Calculated properties

CuCo(PO4)2 [P21/m] was studied in r2SCAN+U, where its molar heat capacity at constant volume at 50 K equals 25 J/(mol K), its molar heat capacity at constant volume at 100 K equals 76 J/(mol K), its molar heat capacity at constant volume at 200 K equals 149 J/(mol K), its molar heat capacity at constant volume at 298 K equals 196 J/(mol K), its molar heat capacity at constant volume at 600 K equals 259 J/(mol K) and its molar heat capacity at constant volume at 1000 K equals 283 J/(mol K).

BaCa2(CO3)2F2 [Cmcm] was studied in r2SCAN meta-GGA, where its molar heat capacity at constant volume at 50 K equals 43 J/(mol K), its molar heat capacity at constant volume at 100 K equals 117 J/(mol K), its molar heat capacity at constant volume at 200 K equals 192 J/(mol K), its molar heat capacity at constant volume at 298 K equals 228 J/(mol K), its molar heat capacity at constant volume at 600 K equals 280 J/(mol K) and its molar heat capacity at constant volume at 1000 K equals 304 J/(mol K).